First-principles data

BiAu2Sr4As (space group P4/mmm) by r2SCAN+rVV10 → unit cell volume (8 atoms) 231.5 Å³
Mo2Nb3IrTe8 (space group P1) by r2SCAN+rVV10 → unit cell volume (Z = 1) 370.6 Å³, volume per atom 26.47 Å³
Au3CsSe2 (space group P-3m1) by PBE → unit cell volume 206.2 Å³, number of atoms in the cell 6
rock-salt hafnium(IV) carbide (space group Fm-3m) by WC → unit cell volume (Z = 4) 98.24 Å³
TaTlS3 (space group Pnma) by r2SCAN → unit cell volume (20 atoms) 475.2 Å³
Lu2Y6O (space group Fm-3m) by r2SCAN → unit cell volume (36 atoms) 1013 Å³, volume per atom 28.15 Å³
In6AlAs7 (space group Cm) by r2SCAN → unit cell volume (28 atoms) 772.3 Å³
Ca6N3Br2Cl (space group P-3m1) by r2SCAN → unit cell volume 238.4 Å³, number of formula units Z 1
GaScZnSe3Te (space group P1) by r2SCAN → unit cell volume (Z = 1) 197.6 Å³
WGe2SiO8 (space group P3m1) by AM05 → unit cell volume (12 atoms) 270.9 Å³, volume per atom 22.57 Å³
Cu2USi2 (space group P4/nmm) by PET-OMat-S (machine-learned potential) → unit cell volume 157.6 Å³, number of atoms in the cell 10
SnCuEr (space group P6_3/mmc) by r2SCAN → unit cell volume 126.7 Å³, number of atoms in the cell 6
1T-LiTiS2 (space group P-3m1) by PBEsol → unit cell volume (4 atoms) 61.42 Å³, volume per atom 15.36 Å³
Ga4As2BrCl (space group Pm) by r2SCAN → unit cell volume (8 atoms) 220.2 Å³
NaBiS2 (sodium bismuth disulfide) (space group P4/mmm) by PBEsol → unit cell volume 89.48 Å³, number of atoms in the cell 4
alpha-gallium sesquioxide (space group R-3c) by SevenNet-l3i5+D3(BJ) (machine-learned potential) → unit cell volume (hexagonal axes) 296.9 Å³, number of formula units Z 6
SbAlO3 (space group R3m) by HSE06 → unit cell volume (hexagonal axes) 170.3 Å³, number of atoms in the cell 15, volume per atom 11.35 Å³
TaLaP2Br2 (space group R-3m) by rev-vdW-DF2 (remark: doubtful: it relaxed to a cell whose proportions differ from the given one's by over 8%) → unit cell volume (hexagonal axes, 18 atoms) 429.2 Å³
W2Se3S (space group Cm) by PBE+D3(BJ) → unit cell volume 230.8 Å³, number of atoms in the cell 12
Ta3NiTe4 (space group C2/m) by r2SCAN+rVV10 → unit cell volume (32 atoms) 789.8 Å³, volume per atom 24.68 Å³
MnHfSi (space group Pnma) by r2SCAN → unit cell volume 187.6 Å³, number of atoms in the cell 12
BiIn17Al6O36 (space group P1) by r2SCAN → unit cell volume (Z = 1) 718.2 Å³
Nb2SrBa3O9 (space group P-3m1) by PET-OMat-S+D3(BJ) (machine-learned potential) → unit cell volume (Z = 1) 239.3 Å³
Sr2HgO3 (space group R-3m) by r2SCAN → unit cell volume (hexagonal axes) 344.0 Å³, number of atoms in the cell 18